First-principles data

| crystal | theory | mobility of electrons in the cell [cm²/(V s)] | mobility of holes in the cell [cm²/(V s)] |
|---|---|---|---|
| chalcopyrite BeSiAs2 | AMSET (on r2SCAN's bands) | 999.5 | 721.7 |